Task: estimate the r2SCAN+U result for a random alloy of CaCu3Mn3TiO12 (Im-3).
Answer: volume 10 Å³/atom

Q: What does r2SCAN give for Mn2Al2B (Cmcm)?
A: The formation energy is -0.3 eV/atom.

Task: estimate the HSE06 result for Sc on Cu's site in 2H-CuScO2 (P63/mmc).
Answer: transition level above valence band (-1/-2) 3.04 eV, transition level below conduction band (-1/-2) 0.62 eV, transition level above valence band (-2/-4) 3.22 eV and transition level below conduction band (-2/-4) 0.45 eV

Task: estimate the PBEsol result for TiAgAl3 (P3m1).
Answer: elastic constant C33 181.2 GPa, elastic constant C44 32.17 GPa, Drude plasma energy (mean over directions) 4.256 eV, Drude plasma energy (in the basal plane) 3.664 eV, Drude plasma energy (along c) 5.243 eV and resistivity times mean free path, ρλ (mean over directions) 12.28 10⁻¹⁶ Ω m²

Task: estimate the r2SCAN result for Ti2RhPdGa2 (P-6m2).
Answer: absorption of a small sphere in water (400 to 700 nm) 14 μm²/μm³ and absorption of a small sphere in water (700 to 1350 nm) 4.9 μm²/μm³

Task: estimate the r2SCAN result for the XPS Sn 3d signal of ordered Sn0.75Ge0.25 (P-4m2) (reference: white tin, in space group 141).
Answer: binding energy from the Fermi level 485.27 eV, binding energy shift 0.37 eV, initial state part of the shift 0.02 eV and screening part of the shift 0.35 eV

Task: estimate the r2SCAN result for CaAg5Zn7 (Imm2).
Answer: colour CIELAB (L*) 92, colour CIELAB (a*) 1, colour CIELAB (b*) 6 and colour CIELAB (C*) 6

Task: estimate the r2SCAN result for manganese(III) sulfide (Mn2S3) (R-3).
Answer: nearest neighbours (Mn–S) 2.38 Å